At the RPA+ on HSE06's orbitals level, interstitial Cl (Cl_i) diffusion in GaN (wurtzite, -1 charge state) (remark: this method missed its lab check) shows a migration barrier (within the (0 0 1) plane) of 1.25 eV.

At the DFT (r2SCAN) level, interstitial Ru (Ru_i) diffusion in cubic In2O3 (Ia-3) (bixbyite, +2 charge state) (remark: At the highest saddle the closed shell isn't the lowest electronic state; If the spin changes on the way, to 2 unpaired electrons, the barrier in r2SCAN could be as low as 2.16 eV) shows a migration barrier (in all three dimensions) of 2.80 eV.

At the r2SCAN on a learned potential's paths level, N vacancy hopping in MAX-phase InZr2N (path: the easiest) shows a migration barrier of 3.06 eV.

According to hybrid DFT (HSE06), interstitial Mg (Mg_i) diffusion in Sc2O3 (bixbyite, +2 charge state) (remark: 1 of the search's elastic bands or relaxations gave no result, which could hide a lower path; this method missed its lab check) has a migration barrier (in all three dimensions) of 1.54 eV.

According to r2SCAN on a learned potential's paths, Ca vacancy hopping in orthorhombic Bi2Ca2O7 (Imma) (ion charge: 2, path: the easiest) has a migration barrier of 1.41 eV.

According to CCSD(T) embedded in RPA+, F migration by the vacancy mechanism in LiF (rock-salt, charge +1) has a migration barrier (one hop, over the shortest distance, 2.82 Å) of 0.82 eV.

At the DFT (r2SCAN) level, interstitial As (As_i) diffusion in AlN (wurtzite, -1 charge state) (remark: this method missed its lab check) shows a migration barrier (in all three dimensions) of 1.64 eV.

At the DFT (r2SCAN) level, F migration by the interstitial mechanism in TiO2 (anatase, charge +1) (remark: At the highest saddle the closed shell isn't the lowest electronic state; this method missed its lab check) shows a migration barrier (within the (0 0 1) plane) of 2.72 eV.

At the RPA+ on r2SCAN's orbitals level, interstitial N (N_i) diffusion in YOF (rhombohedral, -3 charge state) (remark: In r2SCAN a form with the displaced host atom further from the guest, or the host further rearranged, lies up to 0.5 eV below the lowest compact form; In r2SCAN the search met a form with two or more host atoms on other elements' sites, 1.3 eV under the path's top; this method missed its lab check) shows a migration barrier (within the (0 0 1) plane) of 2.30 eV.

According to hybrid DFT (HSE06), interstitial Mg (Mg_i) diffusion in GaP (zinc-blende, +2 charge state) has a migration barrier (in all three dimensions) of 1.05 eV.

At the r2SCAN+rVV10 on a learned potential's paths level, Tl migration by the vacancy mechanism in TlHg5Cl11 (C2/m) (charge: 1, path: the easiest) shows a migration barrier of 1.65 eV.

According to r2SCAN+rVV10 on a learned potential's paths, Ag migration by the interstitial mechanism in BaTbAgTe3 (Cmcm) (charge: 1, path: the easiest) has a migration barrier of 0.72 eV.